Calculations on VCo2Pt8 (space group C2/m) with r²SCAN yield a net magnetic moment of 0.38 μB per atom. Calculations on NpZrN2 (space group R-3m) with r²SCAN yield a net magnetic moment of 0.00 μB per atom. With rev-vdW-DF2+U, we obtain for Fe2P2O7 (space group C2/m) a net magnetic moment of 0.73 μB per atom. With r²SCAN, we obtain for BeAl2SnP4 (space group I-4) a net magnetic moment of 0.00 μB per atom. With r²SCAN, we obtain for LaCo2Ga (space group Pmma) a net magnetic moment of 0.00 μB per atom. Calculations on Ca3Sn2 (space group P4/mbm) with r²SCAN yield a net magnetic moment of 0.10 μB per atom. With r²SCAN+rVV10, we obtain for BiNiSe (space group P2_13) a net magnetic moment of 0.00 μB per atom. Calculations on Sr2FeAlO5 (space group Cmc2_1) with r²SCAN+U yield a net magnetic moment of 0.00 μB per atom.